{"compound": "Ba2ZnIn", "space_group": "I4/mmm", "method": "MACE-MPA-0 (machine-learned potential)", "K0 [GPa]": 26}
{"compound": "Pd4Ti2ZrAs4", "space_group": "Pm", "method": "r²SCAN", "main component Vzz of the EFG tensor at Zr [×10²¹ V/m²]": -3.47, "Zr quadrupolar asymmetry parameter ηQ": 0.14, "absolute value of the nuclear quadrupole coupling constant of zirconium [MHz]": 14.8, "highest pure quadrupole resonance frequency of zirconium [MHz]": 4.41}